formula; symmetry; system; theory; minimum direct gap from r²SCAN-based G₀W₀ [eV]; minimum direct gap minus fundamental gap from G0W0 on top of r2SCAN [eV]
ScGaO3; P63cm; -; G0W0 from r²SCAN; 5.60; 0.08
ReAlSi (rhenium aluminum silicide); #129; start: r²SCAN; G0W0 from r²SCAN; 1.46; 0.72
Cs7Sc4VS12; P3m1; start: r²SCAN; G0W0 from r²SCAN; 3.11; 0.06